{"formula": "ZrMoN", "sg": "P4/nmm", "xc": "linear response in r²SCAN", "e-ph coupling parameter λ from the r²SCAN meta-GGA": 0.47}
{"formula": "hexagonal BaNb6S8", "sg": "P-6, hexagonal", "xc": "linear response in r²SCAN", "e-ph coupling parameter λ from the r²SCAN meta-GGA": 0.24}